Q: What does r2SCAN+rVV10 give for TiBi$_{4}$ in Ibam, no. 72?
A: The width of the photon-energy range with hyperbolic dispersion is 0.00 eV and the average imaginary part of the interband relative permittivity (800–2500 nm) is 50.

Task: estimate the r²SCAN result for Ca$_{2}$Ni$_{3}$AgSb$_{4}$ in P$\bar{4}$m2, no. 115.
Answer: width of the photon-energy range with hyperbolic dispersion 0.00 eV and average imaginary part of the interband relative permittivity (800–2500 nm) 32

Task: estimate the r²SCAN result for Y$_{2}$Mg$_{5}$ in Ibam, no. 72.
Answer: width of the photon-energy range with hyperbolic dispersion 0.00 eV and average imaginary part of the interband relative permittivity (800–2500 nm) 40

Task: estimate the r²SCAN result for Sc$_{2}$Al$_{3}$ in Fdd2, no. 43.
Answer: width of the photon-energy range with hyperbolic dispersion 0.00 eV and average imaginary part of the interband relative permittivity (800–2500 nm) 40

Q: What does r²SCAN give for Ba$_{4}$ZnIn$_{3}$ in P4/mmm, no. 123?
A: The width of the photon-energy range with hyperbolic dispersion is 0.00 eV and the average imaginary part of the interband relative permittivity (800–2500 nm) is 26.

Q: What does r²SCAN give for La$_{3}$Ni$_{3}$Si$_{7}$ in Amm2, no. 38?
A: The width of the photon-energy range with hyperbolic dispersion is 0.00 eV and the average imaginary part of the interband relative permittivity (800–2500 nm) is 38.

Task: estimate the r²SCAN result for Mg$_{2}$HfPd$_{3}$ in Cmmm, no. 65.
Answer: width of the photon-energy range with hyperbolic dispersion 0.00 eV and average imaginary part of the interband relative permittivity (800–2500 nm) 30

Q: What does r²SCAN give for SrAg$_{2}$GaSn in I4mm, no. 107?
A: The width of the photon-energy range with hyperbolic dispersion is 0.00 eV and the average imaginary part of the interband relative permittivity (800–2500 nm) is 18.

Q: What does r²SCAN give for HoB$_{4}$ in P4/mbm, no. 127?
A: The width of the photon-energy range with hyperbolic dispersion is 0.00 eV and the average imaginary part of the interband relative permittivity (800–2500 nm) is 29.

Task: estimate the r²SCAN result for ordered NbW$_{0.2}$Mo$_{0.8}$ in P4/mmm, no. 123.
Answer: width of the photon-energy range with hyperbolic dispersion 0.00 eV and average imaginary part of the interband relative permittivity (800–2500 nm) 31

Q: What does r²SCAN give for V$_{11}$Pt in Immm, no. 71?
A: The width of the photon-energy range with hyperbolic dispersion is 0.00 eV and the average imaginary part of the interband relative permittivity (800–2500 nm) is 45.

Task: estimate the r²SCAN result for Sr$_{2}$MgIn$_{3}$ in Fmmm, no. 69.
Answer: width of the photon-energy range with hyperbolic dispersion 0.18 eV and average imaginary part of the interband relative permittivity (800–2500 nm) 32

Q: What does r²SCAN give for Y$_{3}$CuGa$_{3}$ in C2/m, no. 12?
A: The width of the photon-energy range with hyperbolic dispersion is 0.00 eV and the average imaginary part of the interband relative permittivity (800–2500 nm) is 35.

Task: estimate the r²SCAN result for ordered CaIn$_{0.5}$Al$_{0.5}$ in Amm2, no. 38.
Answer: width of the photon-energy range with hyperbolic dispersion 0.61 eV and average imaginary part of the interband relative permittivity (800–2500 nm) 18

Q: What does r²SCAN give for Ho1 Ni10 Si2 in P4/nmm, tetragonal?
A: The width of the photon-energy range with hyperbolic dispersion is 0.00 eV and the average imaginary part of the interband relative permittivity (800–2500 nm) is 50.

Q: What does r²SCAN give for Ni$_{2}$RuGa$_{3}$ in P4/mmm, no. 123?
A: The width of the photon-energy range with hyperbolic dispersion is 0.00 eV and the average imaginary part of the interband relative permittivity (800–2500 nm) is 25.

Task: estimate the r²SCAN result for CaAgGa in Imm2, no. 44.
Answer: width of the photon-energy range with hyperbolic dispersion 0.00 eV and average imaginary part of the interband relative permittivity (800–2500 nm) 25

Q: What does r²SCAN give for Ni$_{2}$PdAl$_{3}$ in P4/mmm, no. 123?
A: The width of the photon-energy range with hyperbolic dispersion is 0.00 eV and the average imaginary part of the interband relative permittivity (800–2500 nm) is 6.5.

Task: estimate the r²SCAN result for SrPd$_{2}$Si$_{2}$ in P4/nmm, no. 129.
Answer: width of the photon-energy range with hyperbolic dispersion 0.00 eV and average imaginary part of the interband relative permittivity (800–2500 nm) 37

Q: What does r²SCAN give for Ag$_{4}$TeS$_{4}$ in I4/m, no. 87?
A: The width of the photon-energy range with hyperbolic dispersion is 0.19 eV and the average imaginary part of the interband relative permittivity (800–2500 nm) is 7.7.

Q: What does r2SCAN+rVV10 give for Ca$_{3}$Y$_{2}$ScTe$_{6}$ in C2/m, no. 12?
A: The width of the photon-energy range with hyperbolic dispersion is 0.10 eV and the average imaginary part of the interband relative permittivity (800–2500 nm) is 3.4.

Task: estimate the r²SCAN result for SrIrAl2 in R3m.
Answer: width of the photon-energy range with hyperbolic dispersion 0.23 eV and average imaginary part of the interband relative permittivity (800–2500 nm) 27

Task: estimate the r²SCAN result for Sc3Se4 in C2/m.
Answer: width of the photon-energy range with hyperbolic dispersion 0.00 eV and average imaginary part of the interband relative permittivity (800–2500 nm) 3.0

Q: What does r²SCAN give for Ca$_{3}$Cu$_{2}$In$_{3}$ in C2/m, no. 12?
A: The width of the photon-energy range with hyperbolic dispersion is 0.00 eV and the average imaginary part of the interband relative permittivity (800–2500 nm) is 32.

Task: estimate the r²SCAN result for Hf4Rh3Zn in I4/mmm.
Answer: width of the photon-energy range with hyperbolic dispersion 0.00 eV and average imaginary part of the interband relative permittivity (800–2500 nm) 42

Task: estimate the r²SCAN result for BaCaPt$_{2}$Ga$_{4}$ in Amm2, no. 38.
Answer: width of the photon-energy range with hyperbolic dispersion 0.00 eV and average imaginary part of the interband relative permittivity (800–2500 nm) 33

Task: estimate the r²SCAN result for TaV$_{2}$B$_{6}$ in P6/mmm, no. 191.
Answer: width of the photon-energy range with hyperbolic dispersion 0.00 eV and average imaginary part of the interband relative permittivity (800–2500 nm) 46